TiTeSe [P21/m, monoclinic] was studied in r2SCAN meta-GGA, where its cell volume (6 atoms) equals 160.0 Å³.
SnCaBa [P4/nmm, tetragonal] was studied in HSE12, where its cell volume (Z = 2) equals 234.6 Å³ and its volume per atom equals 39.10 Å³.